First-principles data

Calculations on Mo6Zn7O24 in P-1 with r²SCAN+U yield a volume of the unit cell of 510.2 Å³, a number of atoms in the cell of 37 and a volume per atom of 13.79 Å³.
Calculations on NbTa3Sb4O4 in P1 with MACE-MPA-0 (machine-learned potential) yield a unit cell volume of 219.8 Å³, a number of formula units Z of 1 and a volume per atom of 18.31 Å³.
Calculations on AgLiF2 in C2/m with SevenNet-0 (machine-learned potential) yield a cell volume V of 102.2 Å³ and a number of formula units Z of 2.
With DFT-LDA, we obtain for Sn2ZrS5Se in P3m1 a unit-cell volume of 196.2 Å³ and a number of formula units Z of 1.
With HSE, we obtain for AlCu2Eu in R-3m a cell volume V (hexagonal axes) of 253.7 Å³, a number of formula units Z of 3 and a volume per atom of 21.14 Å³.
With GGA-PBEsol, we obtain for GaB2N2P in I-4m2 a unit-cell volume of 114.5 Å³, a number of atoms in the cell of 12 and a volume per atom of 9.540 Å³.
Calculations on VOF in P21/m with r²SCAN+U+rVV10 yield a conventional cell volume of 60.00 Å³, a number of formula units Z of 2 and a volume per atom of 10.00 Å³.
Calculations on Ta4SiC3 in Pm-3m with MACE-MPA-0 (machine-learned potential) yield a unit-cell volume of 99.01 Å³ and a number of formula units Z of 1.
With r²SCAN, we obtain for Hf6NiSb2 in P-62m a conventional cell volume of 184.4 Å³ and a number of formula units Z of 1.
With r²SCAN, we obtain for PtRu3 in Pmm2 a unit cell volume of 55.76 Å³, a number of atoms in the cell of 4 and a volume per atom of 13.94 Å³.
Calculations on Pb3SnS2Se2 in Pmm2 with HSE yield a volume of the unit cell (Z = 1) of 221.0 Å³.
Calculations on Fe2Tb3Si3 in Cmcm with r²SCAN yield a conventional cell volume (Z = 4) of 607.7 Å³.
Calculations on LiSe8 in C2/m with rVV10 yield a unit cell volume of 475.0 Å³ and a number of formula units Z of 2.
With r²SCAN, we obtain for NbYO4 in Cmcm a volume of the unit cell (Z = 4) of 389.7 Å³.
With HSE, we obtain for ordered K2Mg0.5Zn0.5O2 in I222 a volume of the conventional unit cell (20 atoms) of 338.6 Å³.
Calculations on Au in Im-3m with PET-OMat-S (machine-learned potential) yield a volume of the conventional unit cell (2 atoms) of 36.01 Å³.